First-principles data

* Ta2ZnGa5 (space group P-4m2), (111) surface: r2SCAN meta-GGA surface energy 1.58 J/m2
* NaUO3 (space group Pnma), at 300 K: r²SCAN+U frequency below which heat is carried in 100 nm grains (50%) 70 cm-1, frequency below which heat is carried in 100 nm grains (90%) 313 cm-1
* 1:2 ordered perovskite barium magnesium niobium oxide: HSE06 hybrid DFT calculated least direct gap 4.48 eV
* thoreaulite (Ta2SnO6), H in an interstitial position (H_i), in the growth that favours it most: r²SCAN with HSE06 band edges formation energy with Fermi level at valence band top (charge +1) -0.34 eV, formation energy with Fermi level at valence band top (charge -1) 4.43 eV
* orthorhombic ZnAg2SiS4 (space group No. 31): r2SCAN meta-GGA refractive indices for light polarised (along a) 2.349, refractive indices for light polarised (along b) 2.432, refractive indices for light polarised (along c) 2.450
* Ba2CuO3 (space group Immm), neutral O vacancy, site 2d at 0.5 0 0.5, O-rich: r2SCAN meta-GGA unrelaxed formation energy 2.81 eV, change of net moment 0.0 μB
* monoclinic Nb2O3F3 (space group No. 3): HSE06 hybrid DFT (remark: the magnetic order is undecided) largest atomic moment 0.37 μB, magnetisation 0.00 T, lead of parallel spins over the best other order -16 meV per magnetic atom
* hexagonal RuMnGe (space group No. 194): HSE06 hybrid DFT calculated band gap 0.00 eV